Simulation summary

r²SCAN+rVV10 gives Ba$_2$Ag$_2$Te$_3$ [C2/m] a 44 component of the elastic stiffness tensor in Voigt notation of 15.3 GPa, a 55 component of the elastic stiffness tensor in Voigt notation of 22.3 GPa, a 66 component of the elastic stiffness tensor in Voigt notation of 14.3 GPa, a 15 component of the elastic stiffness tensor in Voigt notation of -3.8 GPa, a 25 component of the elastic stiffness tensor in Voigt notation of 6.0 GPa and a 35 component of the elastic stiffness tensor in Voigt notation of 1.2 GPa.

r²SCAN+rVV10 predicts that C$_{12}$H$_{22}$N$_{10}$O$_8$ [P$\bar{1}$] has a 45 component of the elastic stiffness tensor in Voigt notation of 1.5 GPa, a 46 component of the elastic stiffness tensor in Voigt notation of -1.4 GPa and a 56 component of the elastic stiffness tensor in Voigt notation of -0.4 GPa.

r²SCAN+rVV10 predicts that C$_7$H$_5$NO$_5$Pb [P2$_1$/c] has a 46 component of the elastic stiffness tensor in Voigt notation of 2.1 GPa.

r2SCAN predicts that CaLa$_2$SnC [P4/mmm] has a 11 component of the elastic stiffness tensor in Voigt notation of 124 GPa, a 12 component of the elastic stiffness tensor in Voigt notation of 30.6 GPa, a 13 component of the elastic stiffness tensor in Voigt notation of 29.2 GPa, a 33 component of the elastic stiffness tensor in Voigt notation of 120 GPa, a 44 component of the elastic stiffness tensor in Voigt notation of 47.2 GPa and a 66 component of the elastic stiffness tensor in Voigt notation of 40.0 GPa.

r2SCAN predicts that SrMg$_6$Sn$_2$ [P4/mmm] has a 11 component of the elastic stiffness tensor in Voigt notation of 80.7 GPa, a 12 component of the elastic stiffness tensor in Voigt notation of 13.1 GPa, a 13 component of the elastic stiffness tensor in Voigt notation of 26.6 GPa, a 33 component of the elastic stiffness tensor in Voigt notation of 72.3 GPa, a 44 component of the elastic stiffness tensor in Voigt notation of 23.6 GPa and a 66 component of the elastic stiffness tensor in Voigt notation of 24.2 GPa.

r²SCAN+rVV10 predicts that In2Te2Se [Cc] has a 11 component of the elastic stiffness tensor in Voigt notation of 52.3 GPa, a 12 component of the elastic stiffness tensor in Voigt notation of 17.3 GPa, a 13 component of the elastic stiffness tensor in Voigt notation of 10.5 GPa, a 22 component of the elastic stiffness tensor in Voigt notation of 41.4 GPa, a 23 component of the elastic stiffness tensor in Voigt notation of 7.0 GPa and a 33 component of the elastic stiffness tensor in Voigt notation of 53.3 GPa.

r2SCAN gives RuAsP [Pmn2$_1$] a 11 component of the elastic stiffness tensor in Voigt notation of 295 GPa, a 12 component of the elastic stiffness tensor in Voigt notation of 119 GPa, a 13 component of the elastic stiffness tensor in Voigt notation of 42.3 GPa, a 22 component of the elastic stiffness tensor in Voigt notation of 362 GPa, a 23 component of the elastic stiffness tensor in Voigt notation of 109 GPa and a 33 component of the elastic stiffness tensor in Voigt notation of 445 GPa.

r²SCAN+rVV10 predicts that Sr$_4$SbPO [I4mm] has a 11 component of the elastic stiffness tensor in Voigt notation of 98.5 GPa, a 12 component of the elastic stiffness tensor in Voigt notation of 26.9 GPa, a 13 component of the elastic stiffness tensor in Voigt notation of 25.6 GPa, a 33 component of the elastic stiffness tensor in Voigt notation of 81.1 GPa, a 44 component of the elastic stiffness tensor in Voigt notation of 29.0 GPa and a 66 component of the elastic stiffness tensor in Voigt notation of 34.4 GPa.

r2SCAN predicts that AgPdF$_4$ [C2/m] has a 44 component of the elastic stiffness tensor in Voigt notation of 21.2 GPa, a 55 component of the elastic stiffness tensor in Voigt notation of 3.9 GPa, a 66 component of the elastic stiffness tensor in Voigt notation of 1.8 GPa, a 15 component of the elastic stiffness tensor in Voigt notation of 3.2 GPa, a 25 component of the elastic stiffness tensor in Voigt notation of 0.3 GPa and a 35 component of the elastic stiffness tensor in Voigt notation of 0.2 GPa.

r2SCAN predicts that Y5Hf3N8 [R-3m] has a 11 component of the elastic stiffness tensor in Voigt notation of 409 GPa, a 12 component of the elastic stiffness tensor in Voigt notation of 104 GPa, a 13 component of the elastic stiffness tensor in Voigt notation of 113 GPa, a 33 component of the elastic stiffness tensor in Voigt notation of 407 GPa, a 44 component of the elastic stiffness tensor in Voigt notation of 160 GPa and a 14 component of the elastic stiffness tensor in Voigt notation of -10.1 GPa.

r2SCAN predicts that Ti$_2$PtSi$_2$ [P4/mbm] has a 11 component of the elastic stiffness tensor in Voigt notation of 341 GPa, a 12 component of the elastic stiffness tensor in Voigt notation of 128 GPa, a 13 component of the elastic stiffness tensor in Voigt notation of 126 GPa, a 33 component of the elastic stiffness tensor in Voigt notation of 225 GPa, a 44 component of the elastic stiffness tensor in Voigt notation of 120 GPa and a 66 component of the elastic stiffness tensor in Voigt notation of 115 GPa.

r2SCAN predicts that Fe2Rh2Pt5 [Fmmm] has a 11 component of the elastic stiffness tensor in Voigt notation of 330 GPa, a 12 component of the elastic stiffness tensor in Voigt notation of 198 GPa, a 13 component of the elastic stiffness tensor in Voigt notation of 199 GPa, a 22 component of the elastic stiffness tensor in Voigt notation of 341 GPa, a 23 component of the elastic stiffness tensor in Voigt notation of 200 GPa and a 33 component of the elastic stiffness tensor in Voigt notation of 325 GPa.

r²SCAN+rVV10 gives C$_6$H$_9$KO$_8$ [P2$_1$] a 11 component of the elastic stiffness tensor in Voigt notation of 55.6 GPa, a 12 component of the elastic stiffness tensor in Voigt notation of 21.5 GPa, a 13 component of the elastic stiffness tensor in Voigt notation of 26.5 GPa, a 22 component of the elastic stiffness tensor in Voigt notation of 45.6 GPa, a 23 component of the elastic stiffness tensor in Voigt notation of 32.6 GPa and a 33 component of the elastic stiffness tensor in Voigt notation of 37.6 GPa.

r²SCAN+rVV10 predicts that PdPt$_2$Bi$_4$ [C2/m] has a 44 component of the elastic stiffness tensor in Voigt notation of 26.2 GPa, a 55 component of the elastic stiffness tensor in Voigt notation of 30.3 GPa, a 66 component of the elastic stiffness tensor in Voigt notation of 27.8 GPa, a 15 component of the elastic stiffness tensor in Voigt notation of -14.0 GPa, a 25 component of the elastic stiffness tensor in Voigt notation of -1.0 GPa and a 35 component of the elastic stiffness tensor in Voigt notation of 5.8 GPa.

r2SCAN predicts that ScPtZn$_4$ [P6/mmm] has a 11 component of the elastic stiffness tensor in Voigt notation of 211 GPa, a 12 component of the elastic stiffness tensor in Voigt notation of 92.7 GPa, a 13 component of the elastic stiffness tensor in Voigt notation of 76.1 GPa, a 33 component of the elastic stiffness tensor in Voigt notation of 168 GPa and a 44 component of the elastic stiffness tensor in Voigt notation of 43.2 GPa.

r2SCAN gives BaPr2Sc2O7 [P42/mnm] a 11 component of the elastic stiffness tensor in Voigt notation of 233 GPa, a 12 component of the elastic stiffness tensor in Voigt notation of 90.8 GPa, a 13 component of the elastic stiffness tensor in Voigt notation of 106 GPa, a 33 component of the elastic stiffness tensor in Voigt notation of 238 GPa, a 44 component of the elastic stiffness tensor in Voigt notation of 80.0 GPa and a 66 component of the elastic stiffness tensor in Voigt notation of 81.0 GPa.